{"formula": "Sr8CrNb15O48", "sg": "P1", "xc": "DFT (r2SCAN)", "unit cell volume [Å³]": 949.7, "number of atoms in the cell": 72}